PBE predicts that Na₃PO₄ [No. 121] has a volume of the conventional unit cell (Z = 2) of 225.0 Å³.
PBE+U predicts that SnSrTi₂O₆ [No. 99] (remark: doubtful: it relaxed to a cell whose proportions differ from the given one's by over 8%) has a volume of the conventional unit cell (10 atoms) of 124.9 Å³.
PBE+U gives Ba2FeRuO6 [C2/m] a volume of the conventional unit cell of 557.6 Å³ and a number of atoms in the cell of 40.
r2SCANh predicts that In₇GaSi₈O₂₈ [No. 5] has a volume of the conventional unit cell of 1026 Å³ and a number of atoms in the cell of 88.
WC gives MgCdRh₂N₂ [No. 123] a volume of the conventional unit cell of 80.98 Å³ and a number of formula units Z of 1.
PBEsol predicts that Ti₂NbSn [No. 225] has a volume of the conventional unit cell (Z = 4) of 276.8 Å³.
r2SCAN+rVV10 predicts that CsY₅Te₈ [No. 12] has a volume of the conventional unit cell (Z = 2) of 1025 Å³.
AM05 predicts that SiGe [P63/mmc] has a volume of the conventional unit cell of 69.91 Å³ and a number of formula units Z of 2.